First-principles data

1. trigonal ordered Mg0.5Cd0.5S (P3m1, #156), electrons in the conduction band: HSE06 + spin-orbit coupling (S²σ/τ)_max at T = 300 K 1.9 ×10¹⁰ W/(m K² s), (S²σ/τ)_max at T = 600 K 5.3 ×10¹⁰ W/(m K² s), (S²σ/τ)_max at T = 900 K 9.5 ×10¹⁰ W/(m K² s)
2. GeAsTe3 (P-31m), electrons: HSE06 + spin-orbit coupling (S²σ/τ)_max at T = 300 K 9.6 ×10¹⁰ W/(m K² s), (S²σ/τ)_max at T = 600 K 28 ×10¹⁰ W/(m K² s), (S²σ/τ)_max at T = 900 K 46 ×10¹⁰ W/(m K² s)
3. tetragonal Bi2O2Se (I4/mmm, #139), electrons in the conduction band: HSE06 + spin-orbit coupling (S²σ/τ)_max at T = 300 K 4.6 ×10¹⁰ W/(m K² s), (S²σ/τ)_max at T = 600 K 15 ×10¹⁰ W/(m K² s), (S²σ/τ)_max at T = 900 K 30 ×10¹⁰ W/(m K² s)
4. orthorhombic Sr2OI2 (Ibam, #72), electrons in the conduction band: HSE06 + spin-orbit coupling maximum power factor divided by relaxation time at 300 K with a Seebeck coefficient magnitude of at least 100 μV/K 3.5 ×10¹⁰ W/(m K² s)
5. hexagonal AgAuAl2O4 (P-6m2, #187), mobile holes (h⁺): r2SCAN + spin-orbit coupling (remark: The undoped crystal's own electrons and holes change the coefficient by 10 μV/K or more up to 10¹⁸ per cm³ at 600 K and up to 10¹⁹ at 900 K, and the second set's often at heavier doping and lower temperature too. Those values hang on the gap, and on giving electrons and holes the same relaxation time. r2SCAN usually makes a gap too narrow. HSE06 gives these bands a gap of 1.36 eV) (S²σ/τ)_max at T = 300 K 28 ×10¹⁰ W/(m K² s), (S²σ/τ)_max at T = 600 K 54 ×10¹⁰ W/(m K² s), (S²σ/τ)_max at T = 900 K 76 ×10¹⁰ W/(m K² s)
6. CaHf(PO4)2 (C2/m), electrons: HSE06 + spin-orbit coupling (S²σ/τ)_max at T = 300 K 5.1 ×10¹⁰ W/(m K² s), (S²σ/τ)_max at T = 600 K 15 ×10¹⁰ W/(m K² s), (S²σ/τ)_max at T = 900 K 23 ×10¹⁰ W/(m K² s)
7. monoclinic Cu2CdGeSe3S (Cm, #8), electrons in the conduction band: r2SCAN + spin-orbit coupling (remark: The undoped crystal's own electrons and holes change the coefficient by 10 μV/K or more up to 10¹⁸ per cm³ at 600 K and up to 10¹⁹ at 900 K, and the second set's often at heavier doping and lower temperature too. Those values hang on the gap, and on giving electrons and holes the same relaxation time. r2SCAN usually makes a gap too narrow. HSE06 gives these bands a gap of 0.97 eV) maximum power factor divided by relaxation time at 300 K with a Seebeck coefficient magnitude of at least 100 μV/K 0.94 ×10¹⁰ W/(m K² s), maximum power factor divided by relaxation time at 600 K with a Seebeck coefficient magnitude of at least 100 μV/K 2.9 ×10¹⁰ W/(m K² s)
8. monoclinic RhSiTe (P21/c, #14), electrons in the conduction band: HSE06 + spin-orbit coupling (S²σ/τ)_max at T = 300 K 25 ×10¹⁰ W/(m K² s), (S²σ/τ)_max at T = 600 K 65 ×10¹⁰ W/(m K² s), (S²σ/τ)_max at T = 900 K 92 ×10¹⁰ W/(m K² s)
9. Mg3CdS4 (P-43m), holes: HSE06 + spin-orbit coupling (S²σ/τ)_max at T = 300 K 25 ×10¹⁰ W/(m K² s), (S²σ/τ)_max at T = 600 K 64 ×10¹⁰ W/(m K² s), (S²σ/τ)_max at T = 900 K 85 ×10¹⁰ W/(m K² s)
10. orthorhombic CaIn2S4 (Cccm, #66), mobile holes (h⁺): r2SCAN + spin-orbit coupling (S²σ/τ)_max at T = 300 K 15 ×10¹⁰ W/(m K² s), (S²σ/τ)_max at T = 600 K 31 ×10¹⁰ W/(m K² s), (S²σ/τ)_max at T = 900 K 45 ×10¹⁰ W/(m K² s)
11. K2Ni3S4 (Fddd), electrons: HSE06 + spin-orbit coupling (S²σ/τ)_max at T = 300 K 23 ×10¹⁰ W/(m K² s), (S²σ/τ)_max at T = 600 K 40 ×10¹⁰ W/(m K² s), (S²σ/τ)_max at T = 900 K 45 ×10¹⁰ W/(m K² s)
12. tetragonal Sr2Cu2ZnO2Se2 (I4/mmm, #139), mobile holes (h⁺): HSE06 + spin-orbit coupling (S²σ/τ)_max at T = 300 K 8.7 ×10¹⁰ W/(m K² s), (S²σ/τ)_max at T = 600 K 25 ×10¹⁰ W/(m K² s), (S²σ/τ)_max at T = 900 K 42 ×10¹⁰ W/(m K² s)